Q: What does HSE give for As on Si's site next to Sn on Si's site in diamond cubic Si [Fd-3m] (remark: shallow levels aren't counted)?
A: The only stable charge is 1 e.

Q: What does HSE06 + SOC give for conduction-band electrons in tetragonal Zr2Pt2InSb [No. 122]?
A: The Seebeck coefficient at 900 K (doping 1e+18 per cm³) is -671 μV/K, the Seebeck coefficient at 900 K (doping 1e+19 per cm³) is -513 μV/K, the Seebeck coefficient at 900 K (doping 1e+20 per cm³) is -316 μV/K and the Seebeck coefficient at 900 K (doping 1e+21 per cm³) is -133 μV/K.